DFT results

| Compound | Symmetry | Theory | Remark | Total magnetic moment per formula unit [μB] |
|---|---|---|---|---|
| AgCuV2O4 | No. 187 | optB86b-vdW | another spin order may be lower | 0.92 |
| infinite-layer PrNiO2 | - | r²SCAN | another spin order may be lower | 2.98 |